{"formula": "monoclinic HfMg2O4", "sg": "#12", "case": "point defect Li_Mg, under the most favorable growth conditions for the defect", "xc": "r²SCAN with HSE06 band edges", "remark": "further charges may be stable", "formation energy E_f of the defect with charge +1 for a Fermi level at the top of the valence band [eV]": 2.14, "formation energy E_f of the defect with charge 0 for a Fermi level at the top of the valence band [eV]": 1.38, "formation energy E_f of the defect with charge -1 for a Fermi level at the top of the valence band [eV]": 2.73}
{"formula": "beta-TeO2", "sg": "#61", "case": "point defect Li_i, under the most favorable growth conditions for the defect", "xc": "r²SCAN+rVV10 with HSE06 band edges", "remark": "further charges may be stable", "formation energy E_f of the defect with charge +1 for a Fermi level at the top of the valence band [eV]": -1.23, "formation energy E_f of the defect with charge 0 for a Fermi level at the top of the valence band [eV]": 1.72}
{"formula": "orthorhombic AgK2Sb", "sg": "#63", "case": "point defect Te_Sb, under the most favorable growth conditions for the defect", "xc": "r²SCAN+rVV10 with HSE06 band edges", "formation energy E_f of the defect with charge +1 for a Fermi level at the top of the valence band [eV]": 0.06, "formation energy E_f of the defect with charge 0 for a Fermi level at the top of the valence band [eV]": 1.70, "formation energy E_f of the defect with charge -1 for a Fermi level at the top of the valence band [eV]": 3.65}
{"formula": "trigonal Mg2CaAs2", "sg": "#164", "case": "point defect V_Ca, under the most favorable growth conditions for the defect", "xc": "r²SCAN with HSE06 band edges", "formation energy E_f of the defect with charge +2 for a Fermi level at the top of the valence band [eV]": 3.37, "formation energy E_f of the defect with charge 0 for a Fermi level at the top of the valence band [eV]": 2.58, "formation energy E_f of the defect with charge -1 for a Fermi level at the top of the valence band [eV]": 2.60, "formation energy E_f of the defect with charge -2 for a Fermi level at the top of the valence band [eV]": 2.71}
{"formula": "tetragonal Ga4GeSb2Te", "sg": "#121", "case": "point defect Ge_Sb, under the most favorable growth conditions for the defect", "xc": "r²SCAN+rVV10 with HSE06 band edges", "formation energy E_f of the defect with charge 0 for a Fermi level at the top of the valence band [eV]": 0.35, "formation energy E_f of the defect with charge -1 for a Fermi level at the top of the valence band [eV]": 0.37}
{"formula": "orthorhombic Th2O9P2", "sg": "#64", "case": "point defect Th_i, under the most favorable growth conditions for the defect", "xc": "r²SCAN with HSE06 band edges", "formation energy E_f of the defect with charge +4 for a Fermi level at the top of the valence band [eV]": -10.15, "formation energy E_f of the defect with charge +3 for a Fermi level at the top of the valence band [eV]": -6.29, "formation energy E_f of the defect with charge +2 for a Fermi level at the top of the valence band [eV]": -3.72, "formation energy E_f of the defect with charge +1 for a Fermi level at the top of the valence band [eV]": 1.45}
{"formula": "trigonal TiCaTeO6", "sg": "#149", "case": "point defect H_i, under the most favorable growth conditions for the defect", "xc": "r²SCAN with HSE06 band edges", "formation energy E_f of the defect with charge +1 for a Fermi level at the top of the valence band [eV]": -2.47, "formation energy E_f of the defect with charge -1 for a Fermi level at the top of the valence band [eV]": 4.86}
{"formula": "monoclinic As2SeS2", "sg": "#14", "case": "point defect F_Se, under the most favorable growth conditions for the defect", "xc": "r²SCAN+rVV10 with HSE06 band edges", "formation energy E_f of the defect with charge +1 for a Fermi level at the top of the valence band [eV]": 0.20, "formation energy E_f of the defect with charge 0 for a Fermi level at the top of the valence band [eV]": 1.22, "formation energy E_f of the defect with charge -1 for a Fermi level at the top of the valence band [eV]": 2.50}
{"formula": "Bi2Ti4O11", "sg": "C2/c", "case": "Sn on Bi's site, in the growth that favours it most", "xc": "r²SCAN with HSE06 band edges", "formation energy E_f of the defect with charge +1 for a Fermi level at the top of the valence band [eV]": -0.41, "formation energy E_f of the defect with charge 0 for a Fermi level at the top of the valence band [eV]": 1.78, "formation energy E_f of the defect with charge -1 for a Fermi level at the top of the valence band [eV]": 3.65}
{"formula": "monoclinic RuBiSe", "sg": "#14", "case": "point defect V_Se, under the most favorable growth conditions for the defect", "xc": "r²SCAN with HSE06 band edges", "formation energy E_f of the defect with charge -1 for a Fermi level at the top of the valence band [eV]": 3.60, "formation energy E_f of the defect with charge -2 for a Fermi level at the top of the valence band [eV]": 4.26}
{"formula": "rhombohedral Ba2MgB2O6", "sg": "#166", "case": "point defect Be_B, under the most favorable growth conditions for the defect", "xc": "r²SCAN with HSE06 band edges", "remark": "further charges may be stable", "formation energy E_f of the defect with charge +1 for a Fermi level at the top of the valence band [eV]": 2.15, "formation energy E_f of the defect with charge 0 for a Fermi level at the top of the valence band [eV]": 1.50, "formation energy E_f of the defect with charge -1 for a Fermi level at the top of the valence band [eV]": 2.83}
{"formula": "monoclinic Zr3O3N2", "sg": "#8", "case": "point defect C_O, Wyck. 2a, frac. coords. 0.55 0 0.01, most defect-favoring growth limit", "xc": "r²SCAN with HSE06 band edges", "remark": "further charges may be stable", "formation energy E_f of the defect with charge -2 for a Fermi level at the top of the valence band [eV]": 7.36}
{"formula": "rhombohedral Al6Ge5", "sg": "#167", "case": "point defect V_Al, under the most favorable growth conditions for the defect", "xc": "r²SCAN with HSE06 band edges", "formation energy E_f of the defect with charge 0 for a Fermi level at the top of the valence band [eV]": 1.66, "formation energy E_f of the defect with charge -1 for a Fermi level at the top of the valence band [eV]": 1.66, "formation energy E_f of the defect with charge -2 for a Fermi level at the top of the valence band [eV]": 2.08}
{"formula": "rhombohedral In4CdP4Se", "sg": "#160", "case": "vanadium incorporated on the In sublattice, Wyck. 3a, frac. coords. 0 0 0.8, most defect-favoring growth limit", "xc": "r²SCAN+rVV10 with HSE06 band edges", "formation energy E_f of the defect with charge +2 for a Fermi level at the top of the valence band [eV]": 1.58, "formation energy E_f of the defect with charge +1 for a Fermi level at the top of the valence band [eV]": 1.44, "formation energy E_f of the defect with charge 0 for a Fermi level at the top of the valence band [eV]": 1.53, "formation energy E_f of the defect with charge -1 for a Fermi level at the top of the valence band [eV]": 3.09}
{"formula": "diamond cubic Si", "sg": "Fd-3m", "case": "Cl on Si's site, in the growth that favours it most", "xc": "r²SCAN with HSE06 band edges", "formation energy E_f of the defect with charge +3 for a Fermi level at the top of the valence band [eV]": 3.79, "formation energy E_f of the defect with charge +2 for a Fermi level at the top of the valence band [eV]": 3.42, "formation energy E_f of the defect with charge 0 for a Fermi level at the top of the valence band [eV]": 4.40, "formation energy E_f of the defect with charge -1 for a Fermi level at the top of the valence band [eV]": 5.69, "formation energy E_f of the defect with charge -2 for a Fermi level at the top of the valence band [eV]": 7.05, "formation energy E_f of the defect with charge -3 for a Fermi level at the top of the valence band [eV]": 8.67}
{"formula": "spinel ZnIn2O4", "sg": "Fd-3m", "case": "Sn on In's site, in the growth that favours it most", "xc": "r²SCAN with HSE06 band edges", "remark": "Its formation energy is below zero at every Fermi level, so either the crystal takes up this defect in bulk, or a competing phase that would limit it isn't listed", "formation energy E_f of the defect with charge +1 for a Fermi level at the top of the valence band [eV]": -3.12, "formation energy E_f of the defect with charge 0 for a Fermi level at the top of the valence band [eV]": -0.20}
{"formula": "AgCuHgSiS4", "sg": "I-4", "case": "F on S's site, in the growth that favours it most", "xc": "r²SCAN with HSE06 band edges", "formation energy E_f of the defect with charge +1 for a Fermi level at the top of the valence band [eV]": 0.09, "formation energy E_f of the defect with charge 0 for a Fermi level at the top of the valence band [eV]": 1.44, "formation energy E_f of the defect with charge -1 for a Fermi level at the top of the valence band [eV]": 2.42}
{"formula": "KCu2NbSe4", "sg": "Ama2", "case": "Nb vacancy, in the growth that favours it most", "xc": "r²SCAN+rVV10 with HSE06 band edges", "formation energy E_f of the defect with charge +1 for a Fermi level at the top of the valence band [eV]": 1.07, "formation energy E_f of the defect with charge 0 for a Fermi level at the top of the valence band [eV]": 1.62, "formation energy E_f of the defect with charge -1 for a Fermi level at the top of the valence band [eV]": 2.70, "formation energy E_f of the defect with charge -3 for a Fermi level at the top of the valence band [eV]": 6.26, "formation energy E_f of the defect with charge -4 for a Fermi level at the top of the valence band [eV]": 8.92, "formation energy E_f of the defect with charge -5 for a Fermi level at the top of the valence band [eV]": 11.51}
{"formula": "orthorhombic antiperovskite Sr3SiO", "case": "point defect O_Si, under the most favorable growth conditions for the defect", "xc": "r²SCAN+rVV10 with HSE06 band edges", "remark": "further charges may be stable", "formation energy E_f of the defect with charge +1 for a Fermi level at the top of the valence band [eV]": 1.60, "formation energy E_f of the defect with charge 0 for a Fermi level at the top of the valence band [eV]": 1.99}
{"formula": "tetragonal CuCaN", "sg": "#131", "case": "point defect V_Ca, under the most favorable growth conditions for the defect", "xc": "r²SCAN with HSE06 band edges", "remark": "further charges may be stable", "formation energy E_f of the defect with charge -1 for a Fermi level at the top of the valence band [eV]": 5.35, "formation energy E_f of the defect with charge -2 for a Fermi level at the top of the valence band [eV]": 5.50}
{"formula": "trigonal ordered AgGa0.5Al0.5O2", "sg": "#164", "case": "point defect Mg_Al, assuming phase equilibrium with the bulk decomposition products", "xc": "r²SCAN with HSE06 band edges", "remark": "further charges may be stable", "formation energy E_f of the defect with charge 0 for a Fermi level at the top of the valence band [eV]": 1.54, "formation energy E_f of the defect with charge -1 for a Fermi level at the top of the valence band [eV]": 1.90}
{"formula": "tetragonal MgAg2GeS4", "sg": "#82", "case": "point defect Ag_Mg, under the most favorable growth conditions for the defect", "xc": "r²SCAN with HSE06 band edges", "remark": "further charges may be stable", "formation energy E_f of the defect with charge +3 for a Fermi level at the top of the valence band [eV]": 1.04, "formation energy E_f of the defect with charge -1 for a Fermi level at the top of the valence band [eV]": 1.31, "formation energy E_f of the defect with charge -2 for a Fermi level at the top of the valence band [eV]": 4.43}
{"formula": "monoclinic Cu(C4H4N2)(SCN)", "sg": "#4", "case": "point defect P_N, 2a site (0.23, 0.88, 0.29), in equilibrium with the host's decomposition products", "xc": "r²SCAN+rVV10 with HSE06 band edges", "formation energy E_f of the defect with charge 0 for a Fermi level at the top of the valence band [eV]": 0.94}
{"formula": "monoclinic ordered Sc0.25Al0.75N", "sg": "#8", "case": "point defect N_Al, Wyck. 2a, frac. coords. 0.49 0 0.49, most defect-favoring growth limit", "xc": "r²SCAN with HSE06 band edges", "formation energy E_f of the defect with charge +2 for a Fermi level at the top of the valence band [eV]": 3.53, "formation energy E_f of the defect with charge +1 for a Fermi level at the top of the valence band [eV]": 5.36, "formation energy E_f of the defect with charge 0 for a Fermi level at the top of the valence band [eV]": 6.80, "formation energy E_f of the defect with charge -1 for a Fermi level at the top of the valence band [eV]": 9.71, "formation energy E_f of the defect with charge -3 for a Fermi level at the top of the valence band [eV]": 17.20, "formation energy E_f of the defect with charge -4 for a Fermi level at the top of the valence band [eV]": 21.82}